DFT results

[r²SCAN with spin-orbit coupling] TlCuHgI4 (I-4): linear coefficient of the conduction edge's spin splitting in r2SCAN = 0.24 eV Å, linear coefficient of the valence edge's spin splitting in r2SCAN = 0.29 eV Å, valley splitting of the valence edge in r2SCAN = 0.000 meV
[r²SCAN with spin-orbit coupling] Na2HgI4 (P-4m2): linear coefficient of the conduction edge's spin splitting in r2SCAN = 0.41 eV Å, linear coefficient of the valence edge's spin splitting in r2SCAN = 0.08 eV Å, valley splitting of the valence edge in r2SCAN = 0.000 meV